First-principles data

At the r²SCAN+rVV10 level, C16H15N3O2 [Cc, monoclinic] shows a conventional cell volume of 1243 Å³ and a number of atoms in the cell of 144.
According to r²SCAN, Na3Ba5Pt [I4mm] has a conventional cell volume of 912.4 Å³, a number of formula units Z of 2 and a volume per atom of 50.69 Å³.
According to MACE-MPA-0 (machine-learned potential), the Ti-Fe compound Ti3Fe [Immm, orthorhombic] has a conventional cell volume (8 atoms) of 118.4 Å³.
At the MACE-MPA-0 (machine-learned potential) level, BaAg2SiSe2Te2 [Fmm2, orthorhombic] shows a conventional cell volume of 959.0 Å³ and a number of atoms in the cell of 32.
At the GGA-PBEsol level, the strontium cadmium fluoride SrCdF4 [P4/mmm, tetragonal] shows a conventional cell volume of 86.46 Å³, a number of formula units Z of 1 and a volume per atom of 14.41 Å³.
According to r²SCAN+U, copper pyrovanadate [P-1, triclinic] has a conventional cell volume (22 atoms) of 268.4 Å³ and a volume per atom of 12.20 Å³.
At the PET-OMAD-S (machine-learned potential) level, the copper vanadium oxide CuVO3 [Cm, monoclinic] shows a conventional cell volume (Z = 2) of 152.1 Å³.
According to PET-MAD-S 1.6 (machine-learned potential), the tantalum vanadium oxide TaVO5 [C2/m, monoclinic] has a conventional cell volume of 440.6 Å³, a number of formula units Z of 4 and a volume per atom of 15.74 Å³.
According to r²SCAN, the titanium vanadium carbide TiVC2 [R-3m, rhombohedral] has a conventional cell volume (hexagonal axes) of 114.0 Å³ and a number of atoms in the cell of 12.
At the GGA-PBEsol level, the copper silver oxide Cu7AgO4 [C2/m, monoclinic] shows a conventional cell volume (Z = 2) of 319.2 Å³.
According to PET-OMAD-S (machine-learned potential), the Pt-Cu compound PtCu3 [P6_3/mmc, hexagonal] has a conventional cell volume (Z = 2) of 98.37 Å³.
According to r²SCAN+rVV10, the magnesium selenide MgSe2 [Pnnm, orthorhombic] has a conventional cell volume (Z = 2) of 137.4 Å³.